First-principles data

According to r2SCAN+rVV10, Tl2SnI4 (Pbam) has a total magnetic moment of 0.00 μB/formula unit.
According to HSE06+D3, Zr3Po3Cl14 (P2) has a total magnetic moment of 0.00 μB/formula unit.
At the HSE level, La4O4Se3 (Amm2) shows a total magnetic moment of 0.00 μB/formula unit.
According to r²SCAN, hexagonal U₂AsP (P6₃/mmc, No. 194) has a total magnetic moment of 0.00 μB/formula unit.
At the r2SCAN+rVV10 level, monoclinic AgVP₂Se₆ (C2, No. 5) (remark: the magnetic order is undecided) shows a total magnetic moment of 2.0 μB/formula unit.
At the r²SCAN level, monoclinic Y₅Ga₄ (C2/m, No. 12) shows a total magnetic moment of 1.40 μB/formula unit.
According to r²SCAN, rhombohedral Ti₄GeC₂O (R-3m, No. 166) has a total magnetic moment of 0.00 μB/formula unit.
At the r²SCAN level, tetragonal LaCeZn₂As₂O₂ (P4mm, No. 99) shows a total magnetic moment of 0.99 μB/formula unit.
At the GGA-PBEsol level, monoclinic TaV₅O₁₂ (C2/m, No. 12) (remark: another spin order may be lower) shows a total magnetic moment of 5.99 μB/formula unit.
According to PBE+U, monoclinic Ba₄MnFeO₆ (Cc, No. 9) (remark: another spin order may be lower) has a total magnetic moment of 1.00 μB/formula unit.
At the r²SCAN level, ZrPd5Si (P4/mmm) shows a total magnetic moment of 0.00 μB/formula unit.
At the r²SCAN level, Pt3PdFe4 (P4mm) (remark: another spin order may be lower) shows a total magnetic moment of 13.90 μB/formula unit.
At the r²SCAN level, triclinic AgVCl₅ (P-1, No. 2) shows a total magnetic moment of 1.00 μB/formula unit.
According to r²SCAN, tetragonal RbSrRu₄As₄ (P4/mmm, No. 123) has a total magnetic moment of 0.00 μB/formula unit.
At the r²SCAN level, orthorhombic zirconium disilicide (Fddd, No. 70) shows a total magnetic moment of 0.00 μB/formula unit.
At the r2SCAN+rVV10 level, triclinic CsTlFe₂O₄ (P1, No. 1) shows a total magnetic moment of 0.00 μB/formula unit.